Simulation summary

[PET-OMAD, harmonic, on a structure that the potential relaxed and DFT didn't] Ta2AlC MAX phase (space group P6_3/mmc) (remark: without LO-TO splitting): highest-frequency Γ mode without LO–TO splitting = 688 1/cm
[MACE-MPA-0 (machine-learned potential)] Fe4Pd3 (space group I4/mmm) (remark: without LO-TO splitting): highest-frequency Γ mode without LO–TO splitting = 217 1/cm
[r2SCAN+D3(BJ)-ATM] BaNbBiO6 (space group P312) (remark: without LO-TO splitting): highest-frequency Γ mode without LO–TO splitting = 692 1/cm
[SevenNet-l3i5 (machine-learned potential)] CdHgZn2Te4 (space group P-4m2) (remark: without LO-TO splitting): highest-frequency Γ mode without LO–TO splitting = 172 1/cm